DFT results

MACE-MPA-0 (machine-learned potential) gives rhombohedral BaPO3 (R3m, no. 160) a cell volume V (hexagonal axes) of 780.1 Å³ and a number of formula units Z of 6.

MACE-MPA-0 (machine-learned potential) gives Zn2SSe (P3m1) a unit cell volume of 175.9 Å³, a number of formula units Z of 2 and a volume per atom of 21.99 Å³.